DFT results

Formula; Space group; Method; Result
orthorhombic BiCoGaO4(O2); Pnma; r²SCAN+U+rVV10; "volume of the conventional unit cell 421.6 Å³; number of atoms in the cell 36; volume per atom 11.71 Å³"
tetragonal MgZn2CrN4; I-42m; r2SCAN; "volume of the conventional unit cell 183.2 Å³; number of formula units Z 2; volume per atom 11.45 Å³"
monoclinic Co3Ni2Ir2; C2/m; r2SCAN; "conventional cell volume 167.2 Å³; number of formula units Z 2; volume per atom 11.94 Å³"
PrPtGa; Pnma; r2SCAN; "unit cell volume (Z = 4) 253.2 Å³; volume per atom 21.10 Å³"
tungsten (W); -; PBE; "unit cell volume 32.28 Å³; number of atoms in the cell 2; volume per atom 16.14 Å³"
hexagonal ZrIrP; P-62m; r2SCAN; unit cell volume (9 atoms) 139.2 Å³
cubic CsRbCdZnF6; F-43m; HSE06; "unit-cell volume 648.5 Å³; number of formula units Z 4"
cubic Ag4SO; P-43m; PBE+U; unit cell volume (Z = 1) 133.2 Å³